DFT results

When AuBaSb (space group #194) is calculated with r²SCAN + spin-orbit coupling (remark: The undoped crystal's own electrons and holes change the coefficient by 10 μV/K or more up to 10²⁰ per cm³ at 300 K, up to 10²⁰ at 600 K and up to 10²⁰ at 900 K, and the second set's often at heavier doping and lower temperature too. Those values, of which some even have their sign reversed, hang on the overlap, and on giving electrons and holes the same relaxation time. r2SCAN can close a real gap), the Sa (undoped, 300 K) is 15 uV/K, the Sa (undoped, 600 K) is -8 uV/K, the Sa (undoped, 900 K) is -20 uV/K and the intrinsic c-axis thermopower at 300 K is 41 uV/K.

When HfTi2Pt9 (space group P4/mmm) is calculated with DFT-r2SCAN, the EFG Vzz (Ti) is 0.00 ×10²¹ V/m².

We ran DFT-r2SCAN on Ca2NiPdSn4 (space group Amm2) and found that its electronic DOS at the Fermi energy is 0.33 per eV per atom.

When a substitutional aluminum impurity at the magnesium site (AlMg) in kesterite-type SnMgCu2Se4 is calculated with DFT-HSE06, the (+1/0) level relative to the valence band maximum is 0.96 eV and the (+1/0) level's depth below the conduction band minimum is 0.01 eV.

When silicon boron zirconium oxide glass (B/(Si+B+Zr) = 0.2, Zr/(Si+B+Zr) = 0.12) is calculated with r²SCAN+rVV10 (remark: a learned potential made the glass), the density is 2.416 g/cm^3, the Young's modulus is 52.730 GPa, the mean coordination of the cations is 3.936, the average distance between bonded atoms is 1.646 Å and the formation energy per atom (E_form) is -2.953 eV per atom.

When In4P6N12S (space group #8) is calculated with HSE06 + spin-orbit coupling, the intrinsic Seebeck coefficient along the direction of highest electrical conductivity at 900 K is -6 uV/K, the Seebeck coeff. (intrinsic, 2nd most conductive direction, 900 K) is 154 uV/K and the zero-doping Seebeck coefficient at 900 K in the third most conductive principal direction is -543 uV/K.

When Ge2MoO7 (space group #14) is calculated with r²SCAN+rVV10, the formation energy per atom is -1.9 eV per atom.

We ran HSE06 + spin-orbit coupling on free carriers (electrons) in Mg2SeS (space group #166) and found that its absolute Seebeck coefficient S(T = 900 K) at doping level N = 1e+18 cm⁻³ is -586 uV/K, its absolute Seebeck coefficient S(T = 900 K) at doping level N = 1e+19 cm⁻³ is -388 uV/K, its absolute Seebeck coefficient S(T = 900 K) at doping level N = 1e+20 cm⁻³ is -200 uV/K and its absolute Seebeck coefficient S(T = 900 K) at doping level N = 1e+21 cm⁻³ is -65 uV/K.

When AlGa3Sr4Li4N8 (space group #1) is calculated with DFT-r2SCAN, the electronic part of the relative permittivity at the r²SCAN level is 5.43.

When Cu5Ag4Ti (space group #156) is calculated with PET-OMat-S (machine-learned potential), the GH is 26.83 GPa, the Hill Young's modulus EH is 74.43 GPa, the stiffness matrix element C11 is 146.2 GPa, the stiffness matrix element C12 is 107.5 GPa, the stiffness matrix element C13 is 76.80 GPa and the stiffness matrix element C33 is 174.9 GPa.

We ran r²SCAN+rVV10 on PbBa4Cl10 (space group #166) and found that its max. phonon frequency is 210 1/cm, its zone-center wavenumber νLO of the highest longitudinal mode is 210 1/cm, its average phonon frequency is 123 1/cm, its Debye temperature from the first moment of the phonon density of states is 235 K, its largest gap in the phonon spectrum is 0 1/cm and its energy of zero-point lattice vibrations is 22.8 meV atom⁻¹.

We ran r²SCAN+rVV10 on Bi2DyNa3Se6 (space group #12) and found that its energy offset between the first and second valence bands is 0.39 eV.

When CuCoPu2O8 (space group Cmmm) is calculated with DFT-HSE06, the maximum absolute site-projected moment within Co spheres is 2.53 μB, the maximum absolute site-projected moment within Pu spheres is 2.00 μB, the maximum absolute site-projected moment within Cu spheres is 0.74 μB and the maximum absolute site-projected moment within O spheres is 0.11 μB.

When Pt2NiCo21 (space group #71) is calculated with DFT-PBEsol, the net spin moment is 1.5 μB per atom.

When ZnBa2Si2O7 (space group #15) is calculated with r²SCAN+D3, the electronic contribution to the dielectric constant is 3.01.

When Gd2O2BrCl (space group #99) is calculated with r²SCAN+rVV10 shifted to the HSE06 gap, the refractive index for 589 nm light polarised normal to the c axis is 2.04 and the n (E ∥ c, λ = 589 nm) is 1.99.

When Na2AgYBr6 (space group R3) is calculated with r²SCAN+rVV10, the first-neighbor distance r(Y–Br) is 2.78 Å, the first-neighbor distance r(Ag–Br) is 2.80 Å and the first-neighbor distance r(Na–Br) is 2.88 Å.

When the (10-10) surface plane of Na2N2H18B12 (space group #164) (top layer H, then H and NaN, from the bulk band edges) is calculated with r²SCAN+rVV10, the surface ionization energy is 6.9 eV.

When YbO2H2Cl (space group #62) is calculated with r²SCAN+rVV10, the C11 is 97.3 GPa, the C12 is 42.7 GPa, the C13 is 20.2 GPa, the C22 is 162 GPa, the C23 is 56.9 GPa and the C33 is 110 GPa.

When GaNiPt2 (space group #139) is calculated with DFT-HSE06, the near-Fermi-level density of states (DOS, window half-width ≈ 0.4 eV) is 0.332 states/eV per atom, the spin polarisation near the Fermi level is -50.56 % and the largest local magnetic moment (spin contribution) is 1.218 μB.

When Pt2Mg2Y (space group #139) is calculated with DFT-r2SCAN, the bulk resistivity times mean free path along the axis where the product is largest is 13.5 ×10⁻¹⁶ Ω m².

We ran DFT-r2SCAN on Rb3LaSb2O8 (space group P-3m1) and found that its energy offset between the first and second valence bands is 0.00 eV.

We ran PBEsol + spin-orbit coupling on AuHf (space group #129) and found that its λep is 0.26, its relative contribution of the three lowest phonon branches to λ is 39 %, its Tc is 0.00 K, its anisotropic superconducting transition temperature is 0.00 K, its electronic heat capacity coefficient renormalised by electron-phonon coupling is 3.2 mJ/(K² mol of formula units) and its sum of the spin-up and spin-down DOS at the Fermi energy is 0.53 per eV per atom.

We ran DFT-r2SCAN on SrZnGaAl2 (space group Imm2) and found that its CIELAB lightness is 80, its CIELAB a* is -1, its b* (CIELAB color) is 1 and its CIE 1976 a,b chroma is 2.